Simulation summary

compound; symmetry; theory; intraband plasma frequency [eV]; square root of the mean-square Fermi velocity [×10⁵ m/s]; λ × ρ_0 [×10⁻¹⁶ Ω m²]; lowest plasma frequency ω_p [eV]; largest intraband plasma frequency [eV]; resistivity × MFP along the best axis [×10⁻¹⁶ Ω m²]
rhombohedral Zn2Li8Ge3; #167; r²SCAN; 2.54; 6.12; 49.1; 1.31; 2.97; 36.6
CuGaSn; R-3m; r²SCAN; 7.76; 11.5; 9.90; 7.63; 8.00; 9.49